- cubic Ba<sub>2</sub>CuTaO<sub>6</sub> (#225): r2SCAN+U with independent particles and r2SCAN+U's gap high-frequency dielectric constant ε<sub>∞</sub> in the independent-particle approximation 10.32, absorption coefficient at 589 nm 33.30 per μm